DFT results

Formula & Symmetry & Theory & Result \\
\hline
InAu$_{12}$Ag$_3$ & #187 & r²SCAN & N(E$_F$) with SOC 0.30 per eV per atom \\
TaPd8Al2 & Immm & r²SCAN & N(E$_F$) with SOC 0.32 per eV per atom \\
Sr4Ga2Bi5 & P2/m & r²SCAN+rVV10 & N(E$_F$) with SOC 0.37 per eV per atom \\
AuAgPtPd & #160 & r²SCAN & N(E$_F$) with SOC 0.66 per eV per atom \\
Ga$_4$Au$_5$Ca$_2$ & #69 & r²SCAN & N(E$_F$) with SOC 0.34 per eV per atom \\
Sn$_2$Ag$_2$La & #129 & r²SCAN & N(E$_F$) with SOC 0.44 per eV per atom \\
Al$_5$Ba$_5$Bi & P$\bar{6}$m2, #187 & r²SCAN & N(E$_F$) with SOC 0.20 per eV per atom \\
Ag2Au8Sb & P4/mmm & r²SCAN & N(E$_F$) with SOC 0.35 per eV per atom \\
CaPd4Sn12 & Im-3 & r²SCAN & N(E$_F$) with SOC 0.46 per eV per atom \\
Yb$_3$CeS$_6$ & #11 & r²SCAN+rVV10 & N(E$_F$) with SOC 1.36 per eV per atom \\
AlAuCa$_4$ & #11 & r²SCAN & N(E$_F$) with SOC 0.62 per eV per atom \\
SnMnFe$_2$ & #107 & r²SCAN & N(E$_F$) with SOC 0.53 per eV per atom \\
AlZnAu$_6$ & #187 & r²SCAN & N(E$_F$) with SOC 0.29 per eV per atom \\
CuZr$_6$Sb$_2$ & #189 & r²SCAN & N(E$_F$) with SOC 0.77 per eV per atom \\
Ta$_2$TiP & #63 & r²SCAN & N(E$_F$) with SOC 0.49 per eV per atom; cohesive energy per atom with spin-orbit coupling (SOC) 6.50 eV/atom \\
Ta2Ni9Ir & P-1 & r²SCAN & N(E$_F$) with SOC 0.82 per eV per atom; cohesive energy per atom with spin-orbit coupling (SOC) 5.37 eV/atom \\